Simulation summary

We ran SevenNet-l3i5 (machine-learned potential) on HgS3Sn2 (I4/mmm, no. 139) and found that its cell volume V is 287.5 Å³ and its number of formula units Z is 2.
When TaWTi6C8 (P2/m) is calculated with SevenNet-l3i5 (machine-learned potential), the cell volume V is 166.3 Å³ and the number of atoms in the cell is 16.
When Al2MgO4 (I41/amd, no. 141) is calculated with r2SCAN, the unit cell volume (84 atoms) is 785.4 Å³.
We ran PET-OMat-S (machine-learned potential) on Cd3PbS4 (Pm, no. 6) and found that its unit cell volume is 227.1 Å³ and its number of formula units Z is 1.
We ran PET-OMat-S (machine-learned potential) on GaHf3Ni2 (P4/mmm, no. 123) and found that its conventional cell volume is 100.8 Å³ and its number of atoms in the cell is 6.
We ran r2SCAN on HfO4Tc (P2/c, no. 13) and found that its conventional cell volume is 139.9 Å³ and its number of atoms in the cell is 12.
We ran PBE+D3(BJ) on Hg2Zr2P3Cl3 (C2/m) and found that its cell volume V is 451.7 Å³, its number of formula units Z is 2 and its volume per atom is 22.59 Å³.
We ran r2SCAN on La2O6RuSr (R-3, no. 148) and found that its volume of the conventional unit cell (hexagonal axes, 30 atoms) is 443.9 Å³ and its volume per atom is 14.80 Å³.
We ran PBEsol on GeSi3Ta4 (Pmmm, no. 47) and found that its unit cell volume is 125.2 Å³ and its number of formula units Z is 1.
We ran r²SCAN+U on F6Mn2Ni (P2/m, no. 10) and found that its conventional cell volume is 221.2 Å³ and its number of formula units Z is 2.
When AuCuNiSn (Pmm2) is calculated with PBEsol, the volume of the unit cell (8 atoms) is 119.8 Å³.
We ran r²SCAN+rVV10 on N2SrZr (R-3m, no. 166) and found that its cell volume V (hexagonal axes, Z = 3) is 173.5 Å³.
When GaGeScTe4 (I-4m2, no. 119) is calculated with PET-MAD-S 1.6 (machine-learned potential), the unit-cell volume (14 atoms) is 401.0 Å³.
When cubic Na3SbSe4 is calculated with MACE-MPA-0 (machine-learned potential), the volume of the unit cell is 437.3 Å³ and the number of atoms in the cell is 16.
When Ag2F6V (P-1, no. 2) is calculated with r²SCAN+U, the conventional cell volume is 123.9 Å³ and the number of formula units Z is 1.
When AgBiCa2 (P4/mmm, no. 123) is calculated with r²SCAN+rVV10, the unit-cell volume (Z = 1) is 108.7 Å³.
We ran r2SCAN on PtS (P42/m, no. 84) and found that its conventional cell volume is 275.3 Å³, its number of formula units Z is 8 and its volume per atom is 17.21 Å³.
When AlGaIn2O6 (R3, no. 146) is calculated with MACE-MPA-0 (machine-learned potential), the cell volume (hexagonal axes) is 335.5 Å³ and the number of formula units Z is 3.
We ran PET-OMat-S (machine-learned potential) on Mg3Pd2PtY3 (P-62m, no. 189) and found that its unit-cell volume is 195.9 Å³, its number of formula units Z is 1 and its volume per atom is 21.76 Å³.
We ran r²SCAN+rVV10 on AsSb3Te6 (Cm, no. 8) and found that its cell volume (20 atoms) is 634.8 Å³ and its volume per atom is 31.74 Å³.
When Hf2O6PbSr (Amm2, no. 38) is calculated with PBEsol, the unit cell volume (20 atoms) is 273.9 Å³.
We ran SevenNet-0 (machine-learned potential) on K5CuSb2 (R-3m) and found that its cell volume (hexagonal axes, Z = 3) is 858.4 Å³.
We ran rev-vdW-DF2 on rocksalt CTh and found that its volume of the unit cell is 151.6 Å³, its number of atoms in the cell is 8 and its volume per atom is 18.95 Å³.
When Ba3SrS4 (Pm-3m) is calculated with PBE, the volume of the conventional unit cell is 258.7 Å³, the number of formula units Z is 1 and the volume per atom is 32.34 Å³.
When CdCl2-type Br2Cd (R-3m, no. 166) is calculated with LDA, the cell volume (hexagonal axes) is 242.6 Å³ and the number of formula units Z is 3.
When AsCs2O6SbSr2 (P21, no. 4) is calculated with r2SCAN, the cell volume V is 557.8 Å³ and the number of atoms in the cell is 24.
We ran r²SCAN+D4 on KAgO2 (Cmcm) and found that its cell volume (Z = 4) is 290.9 Å³.
When Au3Pt (R-3m, no. 166) is calculated with r2SCAN, the cell volume V (hexagonal axes) is 202.9 Å³ and the number of atoms in the cell is 12.
We ran PBEsol on wurtzite MgSe and found that its volume of the unit cell (4 atoms) is 104.6 Å³.
When Al2CoNi (P4/mmm, no. 123) is calculated with EAM (force field), the unit cell volume (Z = 1) is 52.75 Å³ and the volume per atom is 13.19 Å³.
When Li2AlInSeS3 (P1) is calculated with r2SCAN, the volume of the conventional unit cell (8 atoms) is 176.7 Å³.
We ran HSE12 on Mg2O8SnWZn2 (C2/m, no. 12) and found that its volume of the unit cell (28 atoms) is 317.6 Å³ and its volume per atom is 11.34 Å³.